Calculated properties

| Crystal | Symmetry | System | Method | Remark | Result |
|---|---|---|---|---|---|
| orthorhombic NdNiAl4(010) | Cmcm | - | r²SCAN | on (010), next to Nd | activation barrier Ea for H2S(ads) dissociation calculated with the r2SCAN functional 0.20 eV; r2SCAN TS energy for H2S dissociation relative to the gas-phase molecule and clean surface -0.601 eV |
| Mn2RuPt9 | P4/mmm | - | r²SCAN | - | average volume per atom 15.1 A^3/atom |
| tetragonal SrZn2InGa | I4mm | - | r²SCAN | metallic, and in good metals electrons carry most of the heat | Wiedemann–Franz estimate of the electron thermal conductivity in PBEsol at 300 K 42 W m-1 K-1; Pugh's ratio B/G 1.98; P-wave velocity VP 3.87 km/s; transverse speed of sound 2.13 km/s; vm 2.37 km/s; Debye temperature 252 K; glass limit of κ_lat 0.57 W m-1 K-1 |
| tetragonal Pd5InSi(112) | P4/mmm | - | r²SCAN | - | surface energy γ 1.45 J/m^2 |
| MnVSbO6 | Pbcn | - | r2SCAN+U | - | local magnetic moment on Mn 4.14 μB; local magnetic moment on V 0.21 μB |
| orthorhombic Al5Si3 | Imma | start: r²SCAN | G0W0@r2SCAN | - | G0W0 electron lifetime at 2 eV 16.9 fs; G₀W₀ IMFP for 2 eV electrons 10.8 nm; G0W0 quasiparticle lifetime of holes 2 eV below the Fermi level 15.2 fs; hole IMFP at 2 eV (G0W0) 9.4 nm; G₀W₀ IMFP for 5 eV electrons 2.6 nm |
| hexagonal Ru2Ge | P-62m | - | PBEsol | - | K0 249 GPa |
| monoclinic Y2HfTaN4 | P2/m | - | r²SCAN | - | formation energy -1.76 eV atom⁻¹ |